DFT results

V₂MoMn₃ in P4/mmm, tetragonal | r²SCAN | μ0M: 0.29 T | electron spin polarisation at εF: 22 %
Fe3Pt2Ni in P4/mmm, (101) surface, 10.3 Å film | PBEsol | surface energy: 2.48 J/m²
VSbF₅ in C2/c, monoclinic | r2SCAN+U | ⟨V_Bader⟩(V): 10.7 Å³ | ⟨V_Bader⟩(Sb): 18.7 Å³ | ⟨V_Bader⟩(F): 15.4 Å³
Sr₂BiAlSe₅ in Cmc2₁, orthorhombic, T = 600 K | r2SCAN+rVV10 | median speed of the phonons responsible for heat conduction along the easiest heat-flow direction: 1.3 km/s | median phonon lifetime (heat-carrying modes, κ_max direction): 3.1 ps
Sr₂Zr₃O₈ in C2/m, monoclinic | r2SCAN shifted to the HSE06 gap | refractive index extrapolated to infinite wavelength: 1.89 | electronic dielectric constant: 3.56 | n(589 nm): 1.92 | long-wavelength refractive-index anisotropy: 0.087 | birefringence value (Δn) at λ = 589 nm: 0.093 | Abbe number: 41
clinoenstatite (magnesium metasilicate), point defect Si_Mg, Wyckoff position 4e (0.24, 0.01, 0.46), at the chemical potential limit most favorable to the defect | r2SCAN with HSE06 band edges (remark: further charges may be stable) | defect formation energy E^f for a mid-gap Fermi level: 1.79 eV
SrGaP in Pnma, orthorhombic, (0 1 0)-oriented surface, 9.1 Å slab | r²SCAN | surface energy: 0.86 J/m²
YNi₂B₂ in C2/c, monoclinic, (1 1 1̄)-oriented surface, top layer Y, then Ni | r²SCAN | work function φ: 2.71 eV
Ca2LaTi2O7 in I4/mmm | r2SCAN+U | principal EFG component Vzz at the Ca site: -4.20 ×10²¹ V/m² | η of the EFG at Ca: 0.00 | magnitude of the Ca quadrupole coupling constant: 4.14 MHz | highest-frequency Ca NQR line: 0.887 MHz | principal EFG component Vzz at the La site: 1.44 ×10²¹ V/m² | η of the EFG at La: 0.64
C₈H₄CaO₄ in P2₁/c, monoclinic | r2SCAN+rVV10 | principal EFG component Vzz at the Ca site: -1.64 ×10²¹ V/m² | η of the EFG at Ca: 0.58 | magnitude of the Ca quadrupole coupling constant: 1.62 MHz | highest-frequency Ca NQR line: 0.334 MHz
ScZr₂Ni₄Ge₄ in Immm, orthorhombic | r²SCAN | E_f: -0.76 eV per atom
K₃AlO₃ in C2/m, monoclinic, conduction electrons | r2SCAN + SOC | thermopower at 600 K for a doping level of 1e+18 cm⁻³: -484 uV/K | thermopower at 600 K for a doping level of 1e+19 cm⁻³: -289 uV/K | thermopower at 600 K for a doping level of 1e+20 cm⁻³: -117 uV/K
Y₂TiPt₂In₃ in Amm2, orthorhombic | r²SCAN | interband imaginary permittivity ε″ at 3 eV: 13 | interband imaginary permittivity ε″ at 5 eV: 7.7
RbLi₆BiO₆ in R3̄m, rhombohedral | r2SCAN shifted to the HSE06 gap | energy at which direct absorption first reaches 1 per micrometre: 3.72 eV | calculated blueshift of the absorption onset from the bandgap: 0.48 eV | energy at which direct absorption first reaches 10 per micrometre: 4.08 eV | direct absorption coefficient at 589 nm: 0.00 per μm | η_max of an ideal 0.5 μm thick solar cell (direct transitions only): 0.4 %
In4Al4As3Sb5 in Cm, neutral Sb-on-As antisite (site 1 of 2), 32-atom cell, from the pure elements | r²SCAN | ΔEf: 0.51 eV
KCdGeAs₂ in P1̄, triclinic, (1 0 0)-oriented surface, top layer K, then K and 2 As | r2SCAN+rVV10 | azimuthally averaged tensile surface stress: -0.1 N/m
MgTi₂Ir₂Co₂Al in P4̄m2, tetragonal, point defect Co_Mg⁰, 32-atom supercell, elemental reference states | GAM (remark: doubtful: it includes the strain energy of another functional's geometry) | ΔEf: 0.55 eV
Mo₃B₂ in P4/mbm, tetragonal | r²SCAN | Δa/a0 in percent at a ΔV/V0 of 1%: 0.33 | % change in c per 1% change in cell volume: 0.34
Ga₂PSb in P3m1, trigonal, 38% unlike-species pairs, P3m1 ordering | HISS+SOC (remark: doubtful: so small a gap may close between the k-points) | calculated band gap Eg: 0.02 eV
Nb3Rh2In3 in P-62m | r²SCAN | R at λ = 450 nm: 51 % | R at λ = 550 nm: 55 % | R at λ = 633 nm: 57 % | R at λ = 650 nm: 58 %
LaPtBN in P4/nmm, tetragonal | r²SCAN | interband imaginary permittivity ε″ at 0.5 eV: 31 | interband imaginary permittivity ε″ at 0.75 eV: 22 | interband imaginary permittivity ε″ at 1 eV: 14 | interband imaginary permittivity ε″ at 1.25 eV: 8.4 | interband imaginary permittivity ε″ at 1.5 eV: 6.7 | interband imaginary permittivity ε″ at 2 eV: 5.1
Sc₁₂CuIn₃ in P4/mmm, tetragonal, point defect Cd_In (site 1 of 2), 1 out of 6 | PBEsol (remark: doubtful: the average over energy may be far from the value at the Fermi level itself, and can even change the other way) | spin polarization ratio near the Fermi energy: 15.53 %
LuBiO4 in P21/c | PBEsol | V/N: 12.9 Å^3/atom
Ta₆PtGa in Pm3̄, cubic | r²SCAN | mean Bader charge on tantalum atoms: 0.50 e | mean Bader charge on platinum atoms: -2.17 e | mean Bader charge on gallium atoms: -0.81 e
MnNi₆Pt₁₂ in R3̄, rhombohedral | r²SCAN | ⟨V_Bader⟩(Mn): 9.3 Å³ | ⟨V_Bader⟩(Ni): 10.2 Å³ | ⟨V_Bader⟩(Pt): 16.2 Å³
Ni₅CuAl₂ in I4/mmm, tetragonal | r²SCAN | unscreened plasma energy of the conduction electrons: 3.89 eV | minimum unscreened ħω_p over polarizations: 3.73 eV | first (lowest) plasmon energy: 19.17 eV | LSPR quality factor −ε′/ε″ (λ = 633 nm): 0.46 | total solar absorptance of an opaque surface: 35 % | daylight transmission at 10 nm thickness: 22 %
NiMnTe in F-43m | r2SCAN + SOC | orbital moment per Ni atom (M ∥ a): 0.028 Bohr magnetons | orbital moment per Mn atom (M ∥ a): 0.016 Bohr magnetons | orbital moment per Te atom (M ∥ a): -0.005 Bohr magnetons
Cr2Ni9Sb in P4/mmm | r²SCAN | width of the hyperbolic frequency range: 0.00 eV | average interband dielectric loss factor ε″ over the 800–2500 nm band: 51
glassy Al₀.₇₂Si₀.₂₈O₁.₆₄ | r2SCAN+rVV10 (remark: a learned potential made the glass; this method failed its lab check; its conductivities tend to be low) | Allen-Feldman thermal conductivity at 100 K: 0.509 W/m·K | Allen-Feldman thermal conductivity at 150 K: 0.788 W/m·K | Allen-Feldman thermal conductivity at 200 K: 1.00 W/m·K | Allen-Feldman thermal conductivity at 250 K: 1.16 W/m·K | Allen-Feldman thermal conductivity at 400 K: 1.43 W/m·K | Allen-Feldman thermal conductivity at 500 K: 1.52 W/m·K
Y₂VAsO₈ in I4̄m2, tetragonal | LDA+U | V/N: 12.7 Å^3/atom
Cr₄BiSe₈ in R3̄m, rhombohedral, point defect Bᵢ⁰, 26-atom supercell, elemental reference states | r2SCAN+rVV10 (remark: doubtful: it includes the strain energy of another functional's geometry) | ΔEf: 1.61 eV
glassy Hf₀.₇₇La₀.₁₈Si₀.₀₅O₁.₉₁ | r2SCAN+rVV10 (remark: a learned potential made the glass) | high-frequency dielectric constant: 4.26 | total static dielectric constant: 20.4